According to r2SCAN, a substitutional Zr impurity at the Hf site paired with a substitutional La impurity at the Hf site (Zr_Hf–La_Hf) in m-HfO2 has a transition level above valence band (0/-1) of 0.15 eV.
According to r2SCAN, Co2HfSb2Ti [Pm] has a bulk modulus of 153 GPa.